Computed values

[r2SCAN] Co1 Ni1 Sn1 Zn1 (F4̄3m, no. 216): size of the spin moment per cobalt atom with spin-orbit interaction included = 1.33 Bohr magnetons, size of the spin moment per nickel atom with spin-orbit interaction included = 0.28 Bohr magnetons, net spin magnetic moment including spin–orbit interaction = 1.46 μB per formula unit
[r2SCAN] In1 Ir1 Ni1 Zr1 (F4̄3m, no. 216): size of the spin moment per nickel atom with spin-orbit interaction included = 0.67 Bohr magnetons
[r²SCAN+U] Ce1 Cs1 I4 (C2/c, no. 15): size of the spin moment per cerium atom with spin-orbit interaction included = 1.01 Bohr magnetons, net spin magnetic moment including spin–orbit interaction = 0.99 μB per formula unit
[r2SCAN] Au1 B1 F5 (P4/n, no. 85): size of the spin moment per gold atom with spin-orbit interaction included = 0.33 Bohr magnetons
[r2SCAN] LiRa3IrO6 (C2/c): size of the spin moment per iridium atom with spin-orbit interaction included = 0.75 Bohr magnetons
[r²SCAN+rVV10] Ce4N2Te3 (C2/m): size of the spin moment per cerium atom with spin-orbit interaction included = 0.85 Bohr magnetons
[r2SCAN] Cr2 Pd5 Pt5 (C2/m, no. 12): size of the spin moment per chromium atom with spin-orbit interaction included = 3.09 Bohr magnetons
[r²SCAN+U] Mn1 O8 Sc2 U1 (Cmmm, no. 65): size of the spin moment per manganese atom with spin-orbit interaction included = 2.62 Bohr magnetons